Calculated properties

## Mo3VTeSSe6 (Pm)
rev-vdW-DF2 results
unit-cell volume: 247.9 Å³
number of atoms in the cell: 12
volume per atom: 20.66 Å³

## NbMnCoAl (F-43m)
DFT-LDA results
unit cell volume: 198.3 Å³
number of atoms in the cell: 16
volume per atom: 12.39 Å³

## NaLi3S2 (Pn-3m)
DFT-LDA results
unit cell volume: 204.2 Å³
number of formula units Z: 2

## BiBr (C2/m)
DFT-LDA results
volume of the conventional unit cell: 520.8 Å³
number of formula units Z: 8